First-principles data

SnSi9(10-1) slab (Cc)
functional: r²SCAN
remark: may be polar
surface energy: 1.45 J m-2

Ag15Cd4O20(0001) slab (R3c)
functional: r²SCAN
surface energy: 0.80 J m-2

MoRuB4(111) slab (Pmmn)
functional: r²SCAN
surface energy: 3.03 J m-2

Ge9C(100) slab (Imm2), thickness t = 3.8 Å
functional: HSE
remark: doubtful: it includes the strain energy of another functional's geometry
surface energy: 0.77 J m-2

C4N4Te(013) slab (P212121)
functional: r²SCAN+rVV10
surface energy: 0.19 J m-2

ZrP2S6(201) slab (P42/m), S termination above S
functional: r²SCAN
surface energy: 0.27 J m-2

Ca3Ag2In4(010) slab (C2/m), Ca3Ag2In4 termination above Ca3Ag2In4
functional: r²SCAN
surface energy: 0.88 J m-2

WCo(10-11) slab (P63/mmc), spin-unpolarized
functional: GGA-PBEsol
surface energy: 3.60 J m-2

KBaBiUO7(100) slab (P21/m)
functional: r²SCAN
remark: may be polar
surface energy: 0.67 J m-2

Zr4CoPd4Pb4(201) slab (P-42m)
functional: r²SCAN
surface energy: 1.42 J m-2

Sc2SnN(10-10) slab (P63/mmc), thickness t = 14.1 Å
functional: PET-OMat-S (machine-learned potential)
remark: doubtful: the cell's symmetry or starting geometry may have kept it from a lower structure
surface energy: 1.34 J m-2

NiCuSb2 (P-3m1), (10-10) surface, ending in Sb over NiCu
functional: r²SCAN
surface energy: 0.72 J m-2